Computed values

CsPdSe₂ (C2/m, monoclinic) (temperature: 300) was studied in Boltzmann equation in r²SCAN+rVV10, where its lattice thermal conductivity (κxx + κyy + κzz)/3 at 300 K (r2SCAN, BTE) equals 0.60 W/m·K, its 300 K lattice thermal conductivity (LTC) in the lowest-κ direction from r2SCAN Boltzmann transport calculations equals 0.34 W/m·K, its r2SCAN Boltzmann-transport lattice thermal conductivity anisotropy (highest/lowest direction) at 300 K equals 2.44, its mean relative phonon linewidth at 300 K (dispersion-corrected r2SCAN) equals 3.1 % and its wave-like tunneling fraction of the lattice thermal conductivity at 300 K from r2SCAN with van der Waals corrections equals 17 %.

ordered Cs₀.₅Rb₀.₅PdTe₂ (C222₁, orthorhombic) (temperature: 300) was studied in Boltzmann equation in r²SCAN+rVV10, where its lattice thermal conductivity (κxx + κyy + κzz)/3 at 300 K (r2SCAN, BTE) equals 0.28 W/m·K, its 300 K lattice thermal conductivity (LTC) in the lowest-κ direction from r2SCAN Boltzmann transport calculations equals 0.20 W/m·K, its r2SCAN Boltzmann-transport lattice thermal conductivity anisotropy (highest/lowest direction) at 300 K equals 1.63, its mean relative phonon linewidth at 300 K (dispersion-corrected r2SCAN) equals 5.0 % and its wave-like tunneling fraction of the lattice thermal conductivity at 300 K from r2SCAN with van der Waals corrections equals 41 %.

M′-type O₄SmTa (temperature: 300) was studied in Boltzmann equation in r²SCAN, where its lattice thermal conductivity (κxx + κyy + κzz)/3 at 300 K (r2SCAN, BTE) equals 7.58 W/m·K, its r2SCAN phonon thermal conductivity κph in the direction of poorest heat conduction at 300 K equals 5.57 W/m·K, its κph anisotropy (most conductive over least conductive direction) at T = 300 K in r2SCAN equals 1.7, its mean phonon Γ/ω (r2SCAN, 300 K) equals 1.8 % and its coherence fraction κC/(κP + κC) at 300 K from r2SCAN BTE calculations equals 4 %.

Within Boltzmann equation in r²SCAN, RbAgO (I4/mmm) (temperature: 300) is found to have a lattice thermal conductivity (κxx + κyy + κzz)/3 at 300 K (r2SCAN, BTE) of 1.88 W/m·K.